Computed values

PET-MAD-S 1.6 (machine-learned potential) run on ordered ZrGe0.75Sn0.25 (P3m1) finished: unit cell volume (8 atoms) = 177.9 Å³, volume per atom = 22.23 Å³
MS0 run on Fe4As4SbP3 (Cm) finished: unit cell volume (24 atoms) = 348.2 Å³, volume per atom = 14.51 Å³